First-principles data

Compound, Space group, System, Theory, Remark, Result
Mg6AlO8, Fm-3m, -, r2SCAN meta-GGA, -, plasma frequency 1.46 eV; rms Fermi velocity 1.45 ×10⁵ m/s; resistivity times mean free path 37.0 ×10⁻¹⁶ Ω m²; spin polarisation of current -96 %
V3OF5, C2/m, -, HSE06 hybrid DFT, -, sizes of the largest moments within atomic spheres (V) 2.24 μB; sizes of the largest moments within atomic spheres (O) 0.16 μB
K2SiAs2, Ibam, -, HSE06+SOC, -, undoped conductivity over relaxation time (900 K) 0.00023 ×10¹⁸ per Ω m s
Ca3In2As4, Pnnm, -, r2SCAN+rVV10, -, field gradient Vzz (In) -2.94 ×10²¹ V/m²; field gradient's asymmetry (In) 0.71; quadrupole coupling size (In) 54.9 MHz; highest NQR line (In) 8.76 MHz
Na2NpS3, C2/m, -, r2SCAN meta-GGA, -, electron density of states mass 14 m_e; effective density of conduction states at 300 K 1.3e+21 per cm³; distance to the next conduction band of its spin 0.03 eV; hole mass 14 m_e; hole density of states mass 15 m_e; effective density of valence states at 300 K 1.5e+21 per cm³
Y2IrO6, P42/mnm, -, r2SCAN meta-GGA, -, hole mass (in the ab plane) 1.6 m_e; hole mass (along c) 4.2 m_e
CoRh2F11, Iba2, -, r2SCAN+U+rVV10, -, mean Bader basin volume (Co) 9.5 Å³; mean Bader basin volume (Rh) 10.2 Å³; mean Bader basin volume (F) 12.7 Å³
Y2Ir2Cu, Immm, -, DFT (PBEsol), -, lowest optical phonon at the zone centre (negative if imaginary) 92.99 cm⁻¹; electron-phonon coupling constant λ 0.464; electrons' mean free path at 300 K 5.032 nm
Ba16HfSn7S32, P1, -, r2SCAN+rVV10, -, volume 28.7 Å³ per atom
Ti2WMoTe8, P-6m2, "V(Mo)^{0}, cell size N_atoms = 48", HSEsol, -, density of states within about 0.4 eV of the Fermi level 0.276 states/eV per atom
ScHf3Te8, R-3m, -, r2SCAN+rVV10, -, colour CIELAB (L*) 71; colour CIELAB (a*) 1; colour CIELAB (b*) 23; colour CIELAB (C*) 23
Y2Zn6Sn3, P-62m, -, r2SCAN meta-GGA, -, unscreened plasma energy of free electrons 2.58 eV; least unscreened plasma energy over polarisations 2.47 eV; lowest plasmon 13.44 eV; sunlight absorbed by an opaque piece 39 %; daylight through a 10 nm film 10 %; width of hyperbolic range 0.00 eV
Li2CN2, I4/mmm, 300 K, r2SCAN meta-GGA, -, cubic forces at classical thermal displacements percent of harmonic 17
Sc2TaNbSe8, C2, -, PET-OMAD-S (machine-learned potential), -, shear modulus (Hill average) 30.76 GPa; Young's modulus (Hill average) 80.26 GPa; Poisson's ratio (Hill average) 0.305; longitudinal speed of sound in a polycrystal 4.191 km/s; transverse speed of sound in a polycrystal 2.221 km/s; elastic Debye temperature 263.4 K
TlBeF3, Pnma, -, r2SCAN meta-GGA, -, formation energy -2.91 eV per atom
HfTi2O6, Cm, -, r2SCAN meta-GGA, -, formation energy -3.39 eV per atom
AgNO2, Imm2, holes, r2SCAN+SOC, "The undoped crystal's own electrons and holes change the coefficient by 10 μV/K or more up to 10¹⁸ per cm³ at 900 K, and the second set's often at heavier doping and lower temperature too. Those values hang on the gap, and on giving electrons and holes the same relaxation time. r2SCAN usually makes a gap too narrow. HSE06 gives these bands a gap of 2.65 eV", Seebeck coefficient at 300 K (doping 1e+18 per cm³) 646 μV/K; Seebeck coefficient at 300 K (doping 1e+19 per cm³) 448 μV/K; Seebeck coefficient at 300 K (doping 1e+20 per cm³) 256 μV/K; Seebeck coefficient at 300 K (doping 1e+21 per cm³) 106 μV/K
HgIn2NpBr6, R3, -, r2SCAN+rVV10, -, electron mass (in the ab plane) 30 m_e
HfMo2O5, Pc, -, r2SCAN meta-GGA, the magnetic order is undecided, largest atomic moment 0.54 μB; magnetisation 0.02 T; size of the spin polarisation at Fermi level 5 %; lead of parallel spins over the best other order 0.0 meV per magnetic atom
MoB, I41/amd, -, PBEsol+DMFT at 600 K with a fixed double counting, -, "magnetic ions' share of the states at the poorer edge of the gap by DMFT, taken as 0 if there is no gap or a wide band sets it 0.00 %"
CoCrGeO6, P42nm, -, r2SCAN+U, -, mean Bader basin volume (Co) 6.9 Å³; mean Bader basin volume (Cr) 6.5 Å³; mean Bader basin volume (Ge) 6.0 Å³; mean Bader basin volume (O) 10.4 Å³
CrFe14Ir, Cmmm, -, r2SCAN meta-GGA, -, magnetisation 2.11 T; spin polarisation at Fermi level -19 %
HfTaSe, P4/nmm, -, r2SCAN+rVV10, "metallic, and in good metals electrons carry most of the heat", bulk over shear modulus 1.47; longitudinal sound speed 3.50 km/s; transverse sound speed 2.09 km/s; mean sound speed 2.31 km/s; Debye temperature 254 K; minimum lattice thermal conductivity 0.58 W/(m K)
Nb3C2As, P63/mmc, -, r2SCAN meta-GGA, -, absorption of a small sphere in water (400 to 700 nm) 16 μm²/μm³; absorption of a small sphere in water (700 to 1350 nm) 4.1 μm²/μm³
Ag3PSe4, P-43m, -, SevenNet-l3i5 (machine-learned potential), -, shear modulus (Hill average) 9.49 GPa; Young's modulus (Hill average) 26.41 GPa; elastic constant C11 50.33 GPa; elastic constant C12 35.30 GPa; elastic constant C44 11.10 GPa; Poisson's ratio (Hill average) 0.391
Cr4Ru, I4/m, -, DFT (PBEsol), -, volume 11.7 Å³ per atom
TlAlGeS3, P21/m, Mn(Ge), r2SCAN with HSE06 band edges, further charges may be stable, emission width at 300 K (hole capture at charge -2) 0.32 eV
cubic Sc2O3, -, Zr(Sc)–Zr(Sc) complex, HSE06 hybrid DFT, shallow levels aren't counted, highest stable charge 2 e; lowest stable charge -2 e
Cu2Ga2Te3Se (11-1), C2, -, r2SCAN+rVV10, -, surface semilocal electron affinity 3.98 eV; surface semilocal ionisation energy 4.83 eV
Ru2RhNi2Al5, R-3m, -, r2SCAN-L, -, density of states within about 0.2 eV of the Fermi level 0.367 states/eV per atom
CaAu6In2, C2/m, -, r2SCAN meta-GGA, -, volume 19.6 Å³ per atom
alpha-GaPO4 (01-12), -, O termination above O, r2SCAN meta-GGA, -, surface energy 0.75 J/m²